Computed values

CuAuAl2O4 in P-6m2, at 600 K; DFT-r2SCAN; ω at 50% κph accumulation (100 nm grains) 220 1/cm; ω at 90% κph accumulation (100 nm grains) 438 1/cm
Na2PuAgSb2 in Pmc2_1, no. 26; r2SCAN+rVV10; occupation n_6d per Pu atom 2.4; occupation n_5f per Pu atom 5.4; mean energy of the filled plutonium 5f states measured from the Fermi level -1.22 eV; occupation n_4d per Ag atom 9.8; mean energy of the filled silver 4d states measured from the Fermi level -4.85 eV; occupation n_5s per Sb atom 1.6
ZnMn2O4 in I41/a; r2SCAN+U; Vzz at the Zn nucleus 0.41 ×10²¹ V/m²; (Vxx − Vyy)/Vzz at the Zn site 0.00; Zn quadrupolar coupling constant CQ (absolute value) 1.20 MHz; highest pure quadrupole resonance frequency of zinc 0.359 MHz; Vzz at the Mn nucleus -2.72 ×10²¹ V/m²; (Vxx − Vyy)/Vzz at the Mn site 0.78
Ti3Mo2Si2C7 in R3m, -0.75% biaxial strain in the (0001) plane; DFT-HSE06; volume per atom 11.9 Å³ per atom
Fe3Co2Pt3 in Immm, no. 71; DFT-r2SCAN; ρλ along the worst axis 14.4 ×10⁻¹⁶ Ω m²; transport spin polarization 52 %
Si64F in P-43m, no. 215; DFT-r2SCAN; occupation n_3p per Si atom 2.8; mean energy of the filled silicon 3p states measured from the Fermi level -3.37 eV; occupation n_2p per F atom 5.6; mean energy of the filled fluorine 2p states measured from the Fermi level -4.61 eV
Ti2TaPd3 in Cmmm, no. 65; DFT-r2SCAN; Ta quadrupolar coupling constant CQ (absolute value) 191 MHz; highest pure quadrupole resonance frequency of tantalum 37.8 MHz
K2TlFeF6 in P2_1/c, no. 14; r2SCAN+U; mh* along b 1.5 m_0; m* of holes at 11° from the a-axis 2.0 m_0; mh* (11° from c*) 3.0 m_0